Simulation summary

compound & symmetry & theory & result \\
\hline
PbLaAlS$_{4}$ & P2$_{1}$ & r²SCAN & ρ$_{calc}$ 4.50 g/cm^3; cohesive energy per atom 4.71 eV/atom \\
VReBr$_{6}$ & P31m & r2SCAN+U+rVV10 & ρ$_{calc}$ 5.28 g/cm^3; energy above the convex hull of competing phases 16 meV/atom \\
CsCuF$_{5}$ & P4/mmm & r²SCAN & ρ$_{calc}$ 3.81 g/cm^3; energy above the convex hull of competing phases 14 meV/atom; cohesive energy per atom 3.17 eV/atom \\
LiFe$_{2}$AsO$_{6}$ & Pmn2$_{1}$ & r2SCAN+U & ρ$_{calc}$ 4.85 g/cm^3; energy above the convex hull of competing phases 8 meV/atom \\
CsW$_{3}$O$_{9}$ & P6/mmm & r2SCAN+rVV10 & ρ$_{calc}$ 7.64 g/cm^3; energy above the convex hull of competing phases -19 meV/atom; cohesive energy per atom 6.40 eV/atom; Fermi-level density of states 0.11 per eV per atom \\
NaAuTe & Cmme & r2SCAN+rVV10 & ρ$_{calc}$ 6.47 g/cm^3; energy above the convex hull of competing phases 48 meV/atom; cohesive energy per atom 3.02 eV/atom \\
Ca2ZrCu4 & R-3m & r²SCAN & ρ$_{calc}$ 4.56 g/cm^3; cohesive energy per atom 3.74 eV/atom; Fermi-level density of states 0.616 per eV per atom \\
Cs$_{12}$Fe$_{2}$Mo$_{4}$O$_{21}$ & P1 & r2SCAN+U & ρ$_{calc}$ 4.01 g/cm^3; energy above the convex hull of competing phases 59 meV/atom \\
LaNiAl & P$\bar{6}$2m & r²SCAN & ρ$_{calc}$ 6.20 g/cm^3; energy above the convex hull of competing phases 39 meV/atom; cohesive energy per atom 4.55 eV/atom; Fermi-level density of states 0.78 per eV per atom \\
ThBi & Pm-3m & GGA-PBE & ρ$_{calc}$ 11.94 g/cm^3; energy above the convex hull of competing phases 26 meV/atom; cohesive energy per atom 4.95 eV/atom; Fermi-level density of states 1.25 per eV per atom \\
MnNi$_{4}$P & Cmcm & r²SCAN & ρ$_{calc}$ 7.94 g/cm^3; energy above the convex hull of competing phases 76 meV/atom; cohesive energy per atom 4.53 eV/atom; Fermi-level density of states 0.78 per eV per atom \\
Li2MnSb & Fm-3m & GGA-PBE & ρ$_{calc}$ 4.65 g/cm^3; energy above the convex hull of competing phases 356 meV/atom; cohesive energy per atom 2.54 eV/atom; Fermi-level density of states 0.57 per eV per atom \\